orthorhombic CrFeIr2 [Pmmm], biaxially strained by +2% in the (001) plane / DFT-PBEsol (remark: doubtful) / longest Cr–X distance (X = first-shell neighbor): 2.703 Å / ε_zz (z normal to the (001) plane): -0.830 %